| crystal | space group | system | functional | transition level above valence band (+1/-1) [eV] | transition level below conduction band (+1/-1) [eV] |
|---|---|---|---|---|---|
| SrAl2S4 | Fddd, orthorhombic | H_i | r2SCAN with HSE06 band edges | 2.41 | 2.40 |